First-principles data

With r²SCAN+rVV10 shifted to the HSE06 gap, we obtain for C18H14O (P-1, #2) a calculated onset above band gap of 0.05 eV, an onset of direct absorption at 10 per μm of 2.67 eV, a direct absorption at 589 nm of 0.00 per μm and an efficiency of an ideal solar cell 0.5 μm thick by direct absorption of 9.2 %.
With M06-SX, we obtain for silicon(IV) selenide (SiSe2) (P-3m1, #164) (ε_biax = +1.5% in the (0001) plane) a calculated smallest direct gap of 2.044 eV and a hole mass (harmonic mean over directions) of 0.358 m_e.
With r²SCAN, we obtain for YZrGa (I4/mmm, #139) a permittivity at 633 nm (ε1) of -5.6 and a permittivity at 633 nm (ε2) of 12.
With r²SCAN+U, we obtain for MnIn2GaO6 (P1, #1) an elastic constant (C45) of -2.0 GPa, an elastic constant (C46) of 3.0 GPa and an elastic constant (C56) of -11.3 GPa.
Calculations on LaLuCu2O6 (R32) with MS2 yield a calculated band gap of 0.0 eV.
Calculations on Rb2NiBr4Cl2 (I4/mmm) with r²SCAN+U+rVV10 yield a permittivity at 633 nm (ε1) of 2.4 and a permittivity at 633 nm (ε2) of 0.76.
Calculations on HfZrRhCu (F-43m, #216) with r²SCAN yield a mean Bader basin volume (Hf) of 14.5 Å³, a mean Bader basin volume (Zr) of 14.1 Å³, a mean Bader basin volume (Rh) of 23.6 Å³ and a mean Bader basin volume (Cu) of 17.0 Å³.
With r²SCAN, we obtain for K3GdGe3O8(OH)2 (Pnma, #62) an electrons per atom (filled shells, K 3p) of 6.0, a band centre from the valence band top (filled shells, K 3p) of -11.55 eV, an electrons per atom (filled shells, Gd 5d) of 1.2, a band centre from the valence band top (filled shells, Gd 5d) of -2.11 eV, an electrons per atom (filled shells, Gd 4f) of 7.1 and a band centre from the valence band top (filled shells, Gd 4f) of -1.50 eV.
Calculations on HfNi9Zn2 (P4/mmm, #123) with r²SCAN yield an electrons per atom (filled shells, Hf 5d) of 3.3, a band centre from the Fermi level (filled shells, Hf 5d) of -3.13 eV, an electrons per atom (filled shells, Ni 3d) of 8.9, a band centre from the Fermi level (filled shells, Ni 3d) of -1.89 eV, an electrons per atom (filled shells, Zn 3d) of 10 and a band centre from the Fermi level (filled shells, Zn 3d) of -7.17 eV.
With PBEsol, we obtain for MgCdSi2P4 (I-4, #82) a lowest optical phonon at the zone centre (negative if imaginary) of 82.50 cm⁻¹, a mean electronic relative permittivity of 9.947 and a long-wavelength refractive index (mean over directions) of 3.154.
With r²SCAN, we obtain for InGa4Sn (P6/mmm, #191) a states at the Fermi level per eV per atom of its element (In 5s) of 0.18, a states at the Fermi level per eV per atom of its element (In 5p) of 0.24, a states at the Fermi level per eV per atom of its element (Ga 4s) of 0.065, a states at the Fermi level per eV per atom of its element (Ga 4p) of 0.29, a states at the Fermi level per eV per atom of its element (Sn 5s) of 0.10 and a states at the Fermi level per eV per atom of its element (Sn 5p) of 0.41.
Calculations on SrMgAu2 (Pnma, #62) with r²SCAN yield a mean Bader basin volume (Sr) of 19.8 Å³, a mean Bader basin volume (Mg) of 7.2 Å³ and a mean Bader basin volume (Au) of 35.7 Å³.
Calculations on Co2Fe3V(PO4)6 (P1, #1) with r²SCAN+U yield a field gradient Vzz (V) of 0.73 ×10²¹ V/m², a field gradient's asymmetry (V) of 0.70, a quadrupole coupling size (V) of 0.923 MHz and a highest NQR line (V) of 0.187 MHz.
With r²SCAN, we obtain for Ta2Ni9Zn (P4/mmm, #123) a field gradient Vzz (Ta) of 1.88 ×10²¹ V/m², a field gradient's asymmetry (Ta) of 0.00, a quadrupole coupling size (Ta) of 144 MHz, a highest NQR line (Ta) of 30.9 MHz, a field gradient Vzz (Zn) of 0.40 ×10²¹ V/m² and a field gradient's asymmetry (Zn) of 0.00.
With r²SCAN + spin-orbit coupling, we obtain for Ba2InSbSe5 (Cmc21, #36) (remark: The undoped crystal's own electrons and holes change the coefficient by 10 μV/K or more up to 10¹⁸ per cm³ at 900 K, and the second set's often at heavier doping and lower temperature too. Those values hang on the gap, and on giving electrons and holes the same relaxation time. r2SCAN usually makes a gap too narrow. HSE06 gives these bands a gap of 1.45 eV) a undoped carriers of each sign (600 K) of 8.5e+14 per cm³ and a undoped carriers of each sign (900 K) of 7.6e+16 per cm³.
With r²SCAN+rVV10 with HSE06 band edges, we obtain for Sn on Bi's site in BiCuO2 (P21/m) a zero phonon line (hole capture at charge -1) of 1.20 eV.
Calculations on BaRhAsO6 (P312, #149) (evaluated at temperature T = 300 K) with r²SCAN yield a lattice thermal conductivity of 6.7 W/(m K), an isotopically pure lattice thermal conductivity of 6.8 W/(m K), a lattice thermal conductivity in 100 nm grains of 5.0 W/(m K), a lattice thermal diffusivity of 3.1 mm²/s, an isochoric heat capacity of 2.16 MJ/(m³ K) and a heat capacity weighted anharmonic linewidth percent of frequency of 1.5.
Calculations on L12 CrPd3 (Pm-3m, #221) with r²SCAN yield an energy of formation of -0.2 eV/atom.
With PBEsol, we obtain for the (010) MoNiSi surface (Pnma, #62) (film thickness 9.0 Å) a work function of 4.8 eV.
Calculations on RuIrF6 (P312, #149) with r²SCAN yield a mean on site force constant (Ru) of 499 N/m, a mean on site force constant (Ir) of 596 N/m and a mean on site force constant (F) of 167 N/m.
Calculations on a Pt antisite on the Na site in Na2PtH6 (Fm-3m, #225) with r²SCAN with HSE06 band edges yield a transition level above valence band (+2/+1) of 0.60 eV, a transition level below conduction band (+2/+1) of 4.00 eV, a transition level above valence band (+1/0) of 2.30 eV, a transition level below conduction band (+1/0) of 2.30 eV, a transition level above valence band (0/-1) of 3.10 eV and a transition level below conduction band (0/-1) of 1.51 eV.
With r²SCAN, we obtain for BaAgZnF7 (P21/c, #14) a mean Bader charge (Ag) of 1.57 e, a mean Bader charge (Ba) of 1.77 e, a mean Bader charge (Zn) of 1.53 e and a mean Bader charge (F) of -0.70 e.
With r²SCAN, we obtain for ScZrTi (P-6m2, #187) a volume of 21 Å³/atom.
With HSE06 + spin-orbit coupling, we obtain for an InAs/In0.0625Ga0.9375Sb heterostructure, (001) orientation, at the in-plane lattice constant of In0.0625Ga0.9375Sb an electron barrier from the first layer into the second of 0.796 eV, a hole barrier from the first layer into the second of -0.542 eV, a calculated first layer's gap of 0.223 eV and a calculated second layer's gap of 0.478 eV.